Calculated properties

r2SCANh gives CdAs2 (cadmium diarsenide) (I4_122, No. 98) a cell volume (12 atoms) of 303.1 Å³.

r2SCAN+rVV10 gives Rh2WO7 (P21/c) a cell volume of 450.0 Å³, a number of formula units Z of 4 and a volume per atom of 11.25 Å³.

DFT-PBEsol gives VRhBa2O6 (Fm-3m, No. 225) a cell volume (40 atoms) of 485.6 Å³.

MACE-MPA-0 (machine-learned potential) gives Ta3SbSe10 (P4mm, No. 99) a cell volume (Z = 1) of 619.3 Å³ and a volume per atom of 44.23 Å³.

RPBE predicts that W3Re (Pm-3n) has a cell volume of 129.9 Å³ and a number of formula units Z of 2.

DFT (LDA) predicts that SnZrPbBaO6 (Pmm2, No. 25) has a cell volume (10 atoms) of 139.1 Å³.

r2SCAN+D4 predicts that ZnCuMg4 (I422, No. 97) has a cell volume (Z = 2) of 220.4 Å³ and a volume per atom of 18.37 Å³.

SCAN predicts that ZnBeS2 (P-4m2, No. 115) has a cell volume of 67.27 Å³, a number of formula units Z of 1 and a volume per atom of 16.82 Å³.

DFT-PBEsol gives ScHfCoCu (F-43m) a cell volume (Z = 4) of 248.5 Å³.

DFT-PBE predicts that Sr2OI2 (Ibam, No. 72) has a cell volume of 658.6 Å³ and a number of atoms in the cell of 20.

DFT (r2SCAN) gives InAu3Mg2Gd3 (Amm2, No. 38) a cell volume (Z = 2) of 416.2 Å³.

HSE06+D3(BJ) predicts that Al2InTe3 (C2/m, No. 12) has a cell volume of 735.2 Å³, a number of formula units Z of 4 and a volume per atom of 30.63 Å³.

hybrid DFT (HSE06) predicts that AcLiTeF2 (R-3m, No. 166) has a cell volume (hexagonal axes, Z = 6) of 611.4 Å³.

r2SCAN+SOC predicts that V3Ta2Ge (R-3m, No. 166) has a cell volume (hexagonal axes, Z = 3) of 268.6 Å³.

hybrid DFT (HSE06) predicts that stannite InZn2CuS4 has a cell volume of 331.7 Å³ and a number of atoms in the cell of 16.

DFT-PBEsol gives ScKSSe (P3m1, No. 156) a cell volume of 103.7 Å³ and a number of atoms in the cell of 4.

MACE-MPA-0 (machine-learned potential) gives CrTiSi2 (Imm2, No. 44) a cell volume (Z = 2) of 104.8 Å³.

DFT-PBEsol predicts that Hg3Te2Cl2 (I2_13, No. 199) has a cell volume (Z = 4) of 812.5 Å³.

r2SCAN+U+rVV10 gives Rb2LiCrCl6 (P-3m1) a cell volume of 244.3 Å³ and a number of formula units Z of 1.

rVV10 gives Zr2Hf2Se7Te (Pm, No. 6) a cell volume of 320.3 Å³ and a number of formula units Z of 1.

DFT-PBEsol predicts that InPdSb (P4/nmm, No. 129) has a cell volume (6 atoms) of 133.8 Å³.

PET-OMat-S+D3(BJ) (machine-learned potential) predicts that TiPbCu2Se4 (I-4, No. 82) has a cell volume of 392.7 Å³ and a number of atoms in the cell of 16.

r2SCAN+rVV10 gives PuTlBr4 (C2/m, No. 12) a cell volume (Z = 2) of 429.2 Å³ and a volume per atom of 35.77 Å³.

SCAN predicts that ZrLaAs (P4/nmm, No. 129) has a cell volume of 148.7 Å³ and a number of formula units Z of 2.

SevenNet-l3i5 (machine-learned potential) predicts that SmZn5 (P6/mmm) has a cell volume of 105.9 Å³ and a number of atoms in the cell of 6.

DFT (LDA) predicts that La2ScAlO6 (P4/mmm) has a cell volume of 116.0 Å³, a number of formula units Z of 1 and a volume per atom of 11.60 Å³.

DFT (r2SCAN) predicts that Ga3HfSc5 (P6_3/mcm, No. 193) has a cell volume of 362.0 Å³ and a number of formula units Z of 2.

DFT (r2SCAN) gives RuCaGe (P4/nmm, No. 129) a cell volume (Z = 2) of 123.7 Å³.

DFT-PBEsol gives CdSbS2Br (C2/m, No. 12) a cell volume of 477.5 Å³ and a number of atoms in the cell of 20.

r2SCAN+U gives Mo2SrO4 (I4_1/amd, No. 141) a cell volume of 404.9 Å³ and a number of formula units Z of 4.

DFT (r2SCAN) gives U2PS (C2/c) a cell volume (16 atoms) of 359.2 Å³ and a volume per atom of 22.45 Å³.

DFT (r2SCAN) gives Fr2MgFe(CN)6 (Fm-3m) a cell volume of 1128 Å³, a number of atoms in the cell of 64 and a volume per atom of 17.62 Å³.